DFT results

[r2SCAN meta-GGA] Mg4Sb2O9 (P-3c1): CV at 50 K = 18 J/(mol K), CV at 100 K = 78 J/(mol K), CV at 200 K = 201 J/(mol K), CV at 298 K = 272 J/(mol K), CV at 600 K = 342 J/(mol K), CV at 1000 K = 362 J/(mol K)
[r2SCAN meta-GGA] Sr2DyNbO6 (P21/c): CV at 50 K = 43 J/(mol K), CV at 100 K = 102 J/(mol K), CV at 200 K = 173 J/(mol K), CV at 298 K = 205 J/(mol K), CV at 600 K = 236 J/(mol K), CV at 1000 K = 244 J/(mol K)
[r2SCAN meta-GGA] DyGaO3 (dysprosium orthogallate) (Pnma): CV at 50 K = 14.5 J/(mol K), CV at 100 K = 39.5 J/(mol K), CV at 200 K = 78.0 J/(mol K), CV at 298 K = 97.5 J/(mol K), CV at 600 K = 116.5 J/(mol K), CV at 1000 K = 121.5 J/(mol K)
[r2SCAN meta-GGA] Er2(SeO3)3 (erbium selenite) (P-1): CV at 50 K = 62 J/(mol K), CV at 100 K = 137 J/(mol K), CV at 200 K = 223 J/(mol K), CV at 298 K = 267 J/(mol K), CV at 600 K = 321 J/(mol K), CV at 1000 K = 339 J/(mol K)
[r2SCAN meta-GGA] Mg6CrS8 (Fm-3m): CV at 50 K = 57 J/(mol K), CV at 100 K = 182 J/(mol K), CV at 200 K = 303 J/(mol K), CV at 298 K = 339 J/(mol K), CV at 600 K = 364 J/(mol K), CV at 1000 K = 370 J/(mol K)
[r2SCAN meta-GGA] TaIrSi (F-43m): CV at 50 K = 14.1 J/(mol K), CV at 100 K = 38.7 J/(mol K), CV at 200 K = 61.2 J/(mol K), CV at 298 K = 68.1 J/(mol K), CV at 600 K = 72.9 J/(mol K), CV at 1000 K = 74.1 J/(mol K)
[r2SCAN+rVV10] Rb2CoS2 (Ibam): CV at 50 K = 51.5 J/(mol K), CV at 100 K = 87.0 J/(mol K), CV at 200 K = 111.5 J/(mol K), CV at 298 K = 118.0 J/(mol K), CV at 600 K = 123.0 J/(mol K), CV at 1000 K = 124.0 J/(mol K)
[r2SCAN+rVV10] La2NI3 (C2/m): CV at 50 K = 70.8 J/(mol K), CV at 100 K = 109.8 J/(mol K), CV at 200 K = 133.8 J/(mol K), CV at 298 K = 141.6 J/(mol K), CV at 600 K = 147.6 J/(mol K), CV at 1000 K = 148.8 J/(mol K)
[r2SCAN meta-GGA] Y3RhO6 (R-3): CV at 50 K = 24 J/(mol K), CV at 100 K = 76 J/(mol K), CV at 200 K = 157 J/(mol K), CV at 298 K = 197 J/(mol K), CV at 600 K = 234 J/(mol K), CV at 1000 K = 244 J/(mol K)
[r2SCAN+rVV10] K2ReI6 (potassium hexaiodorhenate) (P21/c): CV at 50 K = 138.6 J/(mol K), CV at 100 K = 193.5 J/(mol K), CV at 200 K = 216.0 J/(mol K), CV at 298 K = 220.5 J/(mol K), CV at 600 K = 223.2 J/(mol K), CV at 1000 K = 224.1 J/(mol K)
[r2SCAN meta-GGA] TbCu(SO4)(OH)3 (Pnma): CV at 50 K = 38 J/(mol K), CV at 100 K = 84 J/(mol K), CV at 200 K = 152 J/(mol K), CV at 298 K = 196 J/(mol K), CV at 600 K = 260 J/(mol K), CV at 1000 K = 287 J/(mol K)
[r2SCAN meta-GGA] rock salt manganese selenide (MnSe): CV at 50 K = 20.0 J/(mol K), CV at 100 K = 37.8 J/(mol K), CV at 200 K = 46.4 J/(mol K), CV at 298 K = 48.2 J/(mol K), CV at 600 K = 49.4 J/(mol K), CV at 1000 K = 49.8 J/(mol K) [experiment: heat capacity = 51.05 J/(mol K) (α, 298.15 K)]
[r2SCAN meta-GGA] Ho2Sn2O7 (holmium stannate) (Fd-3m): CV at 50 K = 37 J/(mol K), CV at 100 K = 94 J/(mol K), CV at 200 K = 172 J/(mol K), CV at 298 K = 212 J/(mol K), CV at 600 K = 255 J/(mol K), CV at 1000 K = 267 J/(mol K)
[r2SCAN meta-GGA] Tm6Zn23 (Fm-3m): CV at 50 K = 273 J/(mol K), CV at 100 K = 534 J/(mol K), CV at 200 K = 667 J/(mol K), CV at 298 K = 696 J/(mol K), CV at 600 K = 716 J/(mol K), CV at 1000 K = 722 J/(mol K)
[r2SCAN+rVV10] Cs2Se3 (Cmc21): CV at 50 K = 78.0 J/(mol K), CV at 100 K = 104.5 J/(mol K), CV at 200 K = 118.5 J/(mol K), CV at 298 K = 121.5 J/(mol K), CV at 600 K = 124.0 J/(mol K), CV at 1000 K = 124.5 J/(mol K)
[r2SCAN meta-GGA] Y2Cu2O2SeS (P4mm): CV at 50 K = 56.0 J/(mol K), CV at 100 K = 108.0 J/(mol K), CV at 200 K = 156.8 J/(mol K), CV at 298 K = 176.0 J/(mol K), CV at 600 K = 192.8 J/(mol K), CV at 1000 K = 196.8 J/(mol K)
[r2SCAN+U] LuMoO4 (C2/c): CV at 50 K = 17.4 J/(mol K), CV at 100 K = 48.0 J/(mol K), CV at 200 K = 90.6 J/(mol K), CV at 298 K = 113.4 J/(mol K), CV at 600 K = 138.0 J/(mol K), CV at 1000 K = 145.2 J/(mol K)
[r2SCAN meta-GGA] InNbO4 (indium niobate) (C2/m): CV at 50 K = 17.4 J/(mol K), CV at 100 K = 49.8 J/(mol K), CV at 200 K = 92.4 J/(mol K), CV at 298 K = 114.0 J/(mol K), CV at 600 K = 138.0 J/(mol K), CV at 1000 K = 145.2 J/(mol K)
[r2SCAN+rVV10] Sr3US6 (R-3c): CV at 50 K = 78 J/(mol K), CV at 100 K = 158 J/(mol K), CV at 200 K = 216 J/(mol K), CV at 298 K = 233 J/(mol K), CV at 600 K = 245 J/(mol K), CV at 1000 K = 248 J/(mol K)
[r2SCAN meta-GGA] Au3O4 (P21/c): CV at 50 K = 38.5 J/(mol K), CV at 100 K = 70.0 J/(mol K), CV at 200 K = 116.2 J/(mol K), CV at 298 K = 141.4 J/(mol K), CV at 600 K = 164.5 J/(mol K), CV at 1000 K = 170.8 J/(mol K)
[r2SCAN+rVV10] Ba7Br2Cl12 (P-6): CV at 50 K = 235 J/(mol K), CV at 100 K = 399 J/(mol K), CV at 200 K = 485 J/(mol K), CV at 298 K = 506 J/(mol K), CV at 600 K = 519 J/(mol K), CV at 1000 K = 523 J/(mol K)
[r2SCAN meta-GGA] BiAlTeO6 (P312): CV at 50 K = 27.0 J/(mol K), CV at 100 K = 62.1 J/(mol K), CV at 200 K = 124.2 J/(mol K), CV at 298 K = 162.9 J/(mol K), CV at 600 K = 205.2 J/(mol K), CV at 1000 K = 216.9 J/(mol K)
[r2SCAN+rVV10] SrYScTe4 (P2/m): CV at 50 K = 81.9 J/(mol K), CV at 100 K = 137.2 J/(mol K), CV at 200 K = 163.8 J/(mol K), CV at 298 K = 169.4 J/(mol K), CV at 600 K = 173.6 J/(mol K), CV at 1000 K = 174.3 J/(mol K)
[r2SCAN meta-GGA] SrLu2O4 (strontium lutetium oxide) (Cmcm): CV at 50 K = 29.4 J/(mol K), CV at 100 K = 69.3 J/(mol K), CV at 200 K = 121.8 J/(mol K), CV at 298 K = 145.6 J/(mol K), CV at 600 K = 166.6 J/(mol K), CV at 1000 K = 171.5 J/(mol K)